With r2SCAN, we obtain for terbium iridium silicide (TbIrSi3) (space group I4mm) a terbium 5d density of states at the Fermi energy per eV per terbium atom of 0.23, an iridium 5d density of states at the Fermi energy per eV per iridium atom of 0.23 and a silicon 3p density of states at the Fermi energy per eV per silicon atom of 0.19.
Calculations on intermetallic Ni2Pt9In (space group P4/mmm) with r2SCAN yield a nickel 3d density of states at the Fermi energy per eV per nickel atom of 1.72, a platinum 5d density of states at the Fermi energy per eV per platinum atom of 0.93, an indium 5s density of states at the Fermi energy per eV per indium atom of 0.11 and an indium 5p density of states at the Fermi energy per eV per indium atom of 0.12.
Calculations on barium gold nitride (Ba4AuN) (space group Cmcm) with r2SCAN yield a barium 5d density of states at the Fermi energy per eV per barium atom of 0.59, a gold 5d density of states at the Fermi energy per eV per gold atom of 0.025 and a nitrogen 2p density of states at the Fermi energy per eV per nitrogen atom of 0.11.
With r²SCAN+rVV10, we obtain for Tb8CrTe13Cl (space group Cmc21) a terbium 5d density of states at the Fermi energy per eV per terbium atom of 0.020, a chromium 3d density of states at the Fermi energy per eV per chromium atom of 0.007, a tellurium 5s density of states at the Fermi energy per eV per tellurium atom of 0.001, a tellurium 5p density of states at the Fermi energy per eV per tellurium atom of 0.051 and a chlorine 3p density of states at the Fermi energy per eV per chlorine atom of 0.002.